DFT results

NaHgIF2 (P21/m) by r2SCAN+rVV10 → effective electron mass at 12° to the a direction 0.31 m₀, electron effective mass m_e* along the b direction 0.54 m₀, electron effective mass at 12° from the normal to the ab plane 0.55 m₀
Ga5AuTe8 (#5), electron transport by r2SCAN + spin-orbit coupling (remark: The undoped crystal's own electrons and holes change the coefficient by 10 μV/K or more up to 10¹⁸ per cm³ at 300 K, up to 10¹⁹ at 600 K and up to 10¹⁹ at 900 K, and the second set's often at heavier doping and lower temperature too. Those values hang on the gap, and on giving electrons and holes the same relaxation time. r2SCAN usually makes a gap too narrow. HSE06 gives these bands a gap of 0.44 eV) → Seebeck coefficient S at T = 300 K and doping concentration 1e+18 cm⁻³ -240 uV/K, Seebeck coefficient S at T = 300 K and doping concentration 1e+19 cm⁻³ -143 uV/K, Seebeck coefficient S at T = 300 K and doping concentration 1e+20 cm⁻³ -56 uV/K
Al5Sb3Te3 (#25), positive charge carriers (holes) by r2SCAN + spin-orbit coupling (remark: The undoped crystal's own electrons and holes change the coefficient by 10 μV/K or more up to 10¹⁸ per cm³ at 900 K, and the second set's often at heavier doping and lower temperature too. Those values hang on the gap, and on giving electrons and holes the same relaxation time. r2SCAN usually makes a gap too narrow. HSE06 gives these bands a gap of 1.43 eV) → peak relaxation-time-normalized power factor at 300 K 5.7 ×10¹⁰ W/(m K² s), peak relaxation-time-normalized power factor at 600 K 11 ×10¹⁰ W/(m K² s), peak relaxation-time-normalized power factor at 900 K 16 ×10¹⁰ W/(m K² s)
Al2Mg2Se5 (#164), scandium-on-magnesium substitution (Sc_Mg), in the growth that favours it most by r2SCAN+rVV10 with HSE06 band edges → ΔE_f(q = +1) with the Fermi energy at the VBM -1.60 eV
Ni4Zn3 (R-3) by DFT-r2SCAN → volume-normalized absorption cross section of a small nanosphere in water (400–700 nm) 24 μm²/μm³, volume-normalized absorption cross section of a small nanosphere in water (700–1350 nm) 4.9 μm²/μm³
Pt3PdRh2 (#123) by DFT-HSE06 → computed E_gap 0.00 eV
SnZnCu2SeS3 (#1) by HSE06 + spin-orbit coupling → 600 K conductivity-to-relaxation-time ratio (undoped) 5.5e-05 ×10¹⁸ per Ω m s, 900 K conductivity-to-relaxation-time ratio (undoped) 0.0047 ×10¹⁸ per Ω m s
PtAg2Br6 (#148) by r2SCAN+rVV10 → computed smallest direct band-gap energy E_g,dir 1.30 eV, computed band gap in the presence of spin-orbit coupling 1.18 eV